{"formula": "Fe3Co3Si2", "sg": "P-4m2", "case": "transition: Curie", "xc": "PBE linear response, Monte Carlo", "TC (linear response) [K]": 1240}
{"formula": "VTcCl4F2", "sg": "#12", "case": "transition: Curie", "xc": "r2SCAN linear response, Monte Carlo", "TC (linear response) [K]": 264}
{"formula": "YFe2Co3", "sg": "#191", "case": "transition: Curie", "xc": "LDA linear response, Monte Carlo", "TC (linear response) [K]": 1110}
{"formula": "Ca2ReTcO6", "sg": "P21/c", "case": "transition: Curie", "xc": "r2SCAN linear response, Monte Carlo", "TC (linear response) [K]": 683}
{"formula": "inverse spinel NiFe2O4", "sg": "Imma", "case": "transition: Curie", "xc": "r2SCAN linear response, Monte Carlo", "TC (linear response) [K]": 831, "measured": "NiFe2O4 (spinel, Fd-3m): Curie temperature 858 K (inverse spinel)"}
{"formula": "NaSrFe2O6", "sg": "Fm-3m", "case": "transition: Curie", "xc": "r2SCAN linear response, Monte Carlo", "TC (linear response) [K]": 741}
{"formula": "Fe5Sn", "sg": "F-43m", "case": "transition: Curie", "xc": "PBE linear response, Monte Carlo", "TC (linear response) [K]": 909}
{"formula": "MnGeTe3", "sg": "#148", "case": "transition: Curie", "xc": "r2SCAN linear response, Monte Carlo", "TC (linear response) [K]": 269}